When Ti4SeS [P-6m2] is calculated with PBEsol, the volume of the conventional unit cell (6 atoms) is 97.31 Å³ and the volume per atom is 16.22 Å³.

We ran r2SCAN on MgZnO2 (magnesium zinc oxide) [I-42d] and found that its volume of the conventional unit cell is 189.1 Å³, its number of formula units Z is 4 and its volume per atom is 11.82 Å³.

When Sr2HfS4 (strontium hafnium sulfide) [I4/mmm] is calculated with PET-OMat-S (machine-learned potential), the volume of the conventional unit cell (Z = 2) is 364.8 Å³.

When FeB2 [R-3m] is calculated with rMS-RPBEl, the volume of the conventional unit cell (hexagonal axes, 18 atoms) is 135.9 Å³.